DFT results

compound	functional	remark	harmonic heat capacity at 500 K [J g⁻¹ K⁻¹]	harmonic heat capacity at 600 K [J g⁻¹ K⁻¹]
amorphous silicon calcium oxide (Ca/(Si+Ca) = 0.37)	r²SCAN+rVV10	a learned potential made the glass	0.920	0.970